Formula & Space group & Functional & Result \\
\hline
Cs3LuH6 & P-1 & HSE & unit-cell volume 966.8 Å³; number of formula units Z 4; volume per atom 24.17 Å³ \\
W2RhAl3 & R-3m & SevenNet-0 (machine-learned potential) & volume of the unit cell (hexagonal axes) 262.1 Å³; number of atoms in the cell 18 \\